First-principles data

According to PBE, rock-salt TiC (Fm-3m) has a unit cell volume (Z = 4) of 81.38 Å³.

According to B3LYP, HgCr2Se4 (Fd-3m) has a unit cell volume of 1333 Å³, a number of formula units Z of 8 and a volume per atom of 23.80 Å³.

According to PET-OMAD-S (machine-learned potential), Ta<sub>3</sub>Mo<sub>5</sub> (Imm2) has a unit cell volume of 257.4 Å³, a number of atoms in the cell of 16 and a volume per atom of 16.09 Å³.

According to r2SCAN, Ba<sub>8</sub>Mn<sub>2</sub>O<sub>9</sub> (P-4m2) has a unit cell volume (Z = 1) of 378.7 Å³.

According to r2SCAN, scheelite-type PbWO4 (I41/a) has a unit cell volume of 362.2 Å³ and a number of atoms in the cell of 24.

At the HSEsol level, LiBaInSb2 (I-4m2) shows a unit cell volume of 290.3 Å³ and a number of formula units Z of 2.

At the PBEsol level, B2 AlRu shows a unit cell volume (Z = 1) of 26.46 Å³.

According to r2SCAN+D3(BJ), HfSnS3Se (Pm) has a unit cell volume (Z = 1) of 141.4 Å³.